Calculated properties

| Formula | Space group | Case | Functional | Result |
|---|---|---|---|---|
| Au3Pd3Sc2 | No. 155 | - | r²SCAN | L* value 77; CIELAB red-green coordinate a* 0.00; b* value 4; CIELAB chroma 4 |
| β-YDS | - | at 600 K | r²SCAN | median free path ℓ of the phonons that carry heat 12 nm; median speed of heat-carrying phonons 3.5 km s⁻¹; median phonon lifetime (heat-carrying modes) 3.0 ps |